Calculated properties

anatase-type SnO2 (I4_1/amd, No. 141), Nb_Sn center, 1 in 10; PBE (remark: doubtful); substitution energy: -3.36 eV
SiGe (Cm, No. 8), As_Ge center (site 5 of 5), 1 in 15; vdW-DF-cx (remark: doubtful: it includes the strain energy of another functional's geometry); substitution energy: 0.61 eV
TiRuO4 (Cmmm, No. 65), In_Ti center, 1 in 4; PBE (remark: doubtful); substitution energy: 4.98 eV
CdZnO2 (R3m, No. 160), Cl_O center (next to 3 Cd and 1 Zn), 1 in 14; PBEsol (remark: doubtful: it includes the strain energy of another functional's geometry); substitution energy: 1.10 eV